Calculated properties

Crystal	Symmetry	Method	Remark	Result
TiO2	P3221	SevenNet-0 (machine-learned potential)	-	unit cell volume 181.2 Å³; number of formula units Z 3
ZnGa2SiAs4	No. 121	PET-OMAD-S (machine-learned potential)	-	unit cell volume 352.8 Å³; number of formula units Z 2; volume per atom 22.05 Å³
TaCo3Al2	P4/mmm	DFT (PBEsol)	-	unit cell volume (6 atoms) 72.28 Å³
CaNH	P4/nmm	r2SCAN meta-GGA	-	unit cell volume (6 atoms) 77.04 Å³
InAl4NP4	No. 160	PET-OMat-S (machine-learned potential)	-	unit cell volume (hexagonal axes) 590.7 Å³; number of formula units Z 3; volume per atom 19.69 Å³
GaAsF6	No. 148	r2SCAN+rVV10	-	unit cell volume (hexagonal axes, 24 atoms) 320.2 Å³
C5H10N2O6	No. 4	r2SCAN+D3(BJ)	-	unit cell volume 398.9 Å³; number of atoms in the cell 46; volume per atom 8.673 Å³
rock-salt sodium iodide	-	DFT-LDA	-	unit cell volume (8 atoms) 246.3 Å³
CdHg2ZnS4	Cm	Stillinger-Weber (force field)	-	unit cell volume 378.0 Å³; number of atoms in the cell 16
CdSnAsBi	No. 24	DFT (PBEsol)	-	unit cell volume (Z = 4) 515.6 Å³
Ta2FeCoCu4	No. 65	EAM (force field)	-	unit cell volume 201.4 Å³; number of atoms in the cell 16; volume per atom 12.59 Å³
ScVNi2Sn2	No. 115	r2SCAN meta-GGA	-	unit cell volume 105.0 Å³; number of formula units Z 1
CaTiPbO5	P-1	r2SCAN meta-GGA	-	unit cell volume (16 atoms) 207.8 Å³
CsRb2MgCl5	No. 71	r2SCAN meta-GGA	-	unit cell volume 573.0 Å³; number of formula units Z 2
In2AlP3	P3m1	GFN1-xTB (tight binding)	-	unit cell volume 147.7 Å³; number of atoms in the cell 6
HfPd2In	No. 123	optB88-vdW	-	unit cell volume (Z = 1) 74.35 Å³; volume per atom 18.59 Å³
Sn2(PO4)F	No. 14	r2SCAN+rVV10	-	unit cell volume 532.8 Å³; number of atoms in the cell 32; volume per atom 16.65 Å³
gamma-nickel	-	DFT-LDA	-	unit cell volume 40.15 Å³; number of atoms in the cell 4
LaZr2Pd2	I4/mmm	r2SCAN meta-GGA	-	unit cell volume 236.5 Å³; number of formula units Z 2
α-cesium monoantimonide	-	DFT (PBEsol)	-	unit cell volume 730.2 Å³; number of formula units Z 8; volume per atom 45.64 Å³
TiPt2S3Se3	Cm	r2SCAN+D3(BJ)-ATM	-	unit cell volume (18 atoms) 375.1 Å³
GeBiAsTe4	No. 119	AM05	-	unit cell volume (14 atoms) 415.7 Å³
MoGaGe	No. 153	r2SCAN meta-GGA	-	unit cell volume 135.2 Å³; number of formula units Z 3
BaMg2Bi2	No. 164	DFT (PBE)	doubtful: the cell isn't fully relaxed	unit cell volume 180.6 Å³; number of formula units Z 1
Mg4Ni3Pt9	No. 221	r2SCAN meta-GGA	-	unit cell volume (Z = 2) 465.3 Å³
SrMn2P2	No. 164	r2SCAN+rVV10	-	unit cell volume (5 atoms) 104.2 Å³
SrRu2Si2	I4/mmm	PET-OMat-S (machine-learned potential)	-	unit cell volume 185.2 Å³; number of atoms in the cell 10
GeSiO3	No. 38	DFT (PBE)	-	unit cell volume (10 atoms) 121.8 Å³; volume per atom 12.18 Å³
NaCl-type gallium monophosphide	-	GFN1-xTB (tight binding)	-	unit cell volume 148.9 Å³; number of atoms in the cell 8
Hf2TiNbN4	Cmmm	r2SCAN meta-GGA	-	unit cell volume 173.7 Å³; number of formula units Z 2; volume per atom 10.86 Å³
Nb2IrAl5	No. 12	DFT (PBEsol)	-	unit cell volume 250.7 Å³; number of atoms in the cell 16
MgBe2ZnS4	No. 111	B3PW91	-	unit cell volume 141.3 Å³; number of formula units Z 1